hexagonal Co2SbTe (P-6m2) by r²SCAN => theoretical limit of the maximum energy product (self-consistent r2SCAN) 37 kJ/m³, r2SCAN saturation magnetization μ_0M_s 0.43 T